We ran r²SCAN with HSE06 band edges on an O monovacancy in pseudowollastonite (calcium metasilicate) in C2/c (site 8f at 0.15 0.15 0.19) (remark: further charges may be stable) and found that its (+/0) donor level above the valence band is 3.04 eV and its donor ionization energy (+/0) is 3.50 eV.
When Ce replacing Sc in cubic scandium fluoride is calculated with r²SCAN with HSE06 band edges, the (+/0) donor level above the valence band is 4.87 eV and the donor ionization energy (+/0) is 3.92 eV.